1. Li₂TlCl₅ in I4mm, no. 107: r2SCAN (remark: doubtful: two programs disagree under PBEsol) unit-cell volume (16 atoms) 591.1 Å³
2. GaVO₄ in P2/c, no. 13: WC unit-cell volume 116.8 Å³, number of atoms in the cell 12, volume per atom 9.735 Å³
3. SnMoSe₄ in P6̄m2, no. 187: PBE+D3(BJ) unit-cell volume 133.0 Å³, number of formula units Z 1
4. rock-salt NbC: r2SCAN unit-cell volume (8 atoms) 90.02 Å³, volume per atom 11.25 Å³